Calculated properties

According to DFT-r2SCAN, NaCl-type BaTe has a unit-cell volume (Z = 4) of 352.4 Å³.
According to PET-OMat-S (machine-learned potential), Mg₄MnSe₄Te (space group I-4, #82) has a unit-cell volume (20 atoms) of 559.4 Å³.
At the DFT-r2SCAN level, Nb4CN3 (space group P-3m1) shows a unit-cell volume (8 atoms) of 86.23 Å³.
According to r2SCAN+D3(BJ), MoReS₃Se (space group Pm, #6) has a unit-cell volume (Z = 1) of 109.9 Å³.
At the r2SCAN+rVV10 level, TiMo₂Al₉ (space group Fmmm, #69) shows a unit-cell volume of 719.1 Å³, a number of formula units Z of 4 and a volume per atom of 14.98 Å³.
According to DFT-PBE, TiSiC2 (space group P3m1) has a unit-cell volume of 94.20 Å³ and a number of formula units Z of 2.
At the r2SCAN50 level, NiSnO3 (space group R3c) (remark: not the ground state) shows a unit-cell volume (hexagonal axes) of 318.6 Å³ and a number of atoms in the cell of 30.
At the DFT-HSE06 level, Ti₂V₂W₃ (space group R-3m, #166) shows a unit-cell volume (hexagonal axes) of 318.7 Å³ and a number of formula units Z of 3.
According to DFT-r2SCAN, CsRbSc6In6(NO2)2F40 (space group P-1) has a unit-cell volume of 931.8 Å³ and a number of atoms in the cell of 60.
At the r2SCAN+rVV10 level, Cs₅SeI₃ (space group P6₃/mcm, #193) shows a unit-cell volume (18 atoms) of 949.3 Å³.
At the r2SCAN+rVV10 level, Y3NiIn2Al3 (space group P-62m) shows a unit-cell volume (Z = 1) of 190.5 Å³.
At the DFT-r2SCAN level, Cu₂HgGeS₃Se (space group Cm, #8) shows a unit-cell volume (Z = 2) of 333.4 Å³.
At the DFT-PBEsol level, rocksalt LiBr shows a unit-cell volume of 158.4 Å³ and a number of formula units Z of 4.
According to DFT-PBEsol, TiSnO4 (space group I41/amd) has a unit-cell volume of 290.0 Å³, a number of formula units Z of 4 and a volume per atom of 12.08 Å³.
According to DFT-PBEsol, TiNb₄Mo₅ (space group P4/mmm, #123) has a unit-cell volume of 161.0 Å³ and a number of atoms in the cell of 10.
According to r2SCAN+U+rVV10, Fe₂OCl₄ (space group C2/m, #12) has a unit-cell volume of 285.9 Å³, a number of formula units Z of 2 and a volume per atom of 20.42 Å³.
At the DFT-r2SCAN level, BaCoO₃ (space group P2₁2₁2₁, #19) shows a unit-cell volume (Z = 4) of 335.8 Å³.
At the MACE-MPA-0 (machine-learned potential) level, LaNiSnSi (space group Cmcm, #63) shows a unit-cell volume (16 atoms) of 339.8 Å³ and a volume per atom of 21.24 Å³.
At the DFT-r2SCAN level, VGaSn (space group Pnma, #62) shows a unit-cell volume (Z = 4) of 228.2 Å³.
At the DFT (LDA) level, FeNi₅ (space group P-6m2, #187) shows a unit-cell volume (6 atoms) of 60.79 Å³ and a volume per atom of 10.13 Å³.
At the DFT (LDA) level, CaH₂S₂ (space group P-3m1, #164) shows a unit-cell volume of 86.45 Å³ and a number of formula units Z of 1.
At the DFT-r2SCAN level, WMoN4 (space group Imm2) shows a unit-cell volume of 113.8 Å³ and a number of formula units Z of 2.
At the DFT (LDA) level, AgLi2IrH6 (space group P-3m1) shows a unit-cell volume of 99.24 Å³ and a number of atoms in the cell of 10.
At the PBE+D3(BJ) level, InSb₃Te₆ (space group Cm, #8) shows a unit-cell volume of 622.5 Å³ and a number of formula units Z of 2.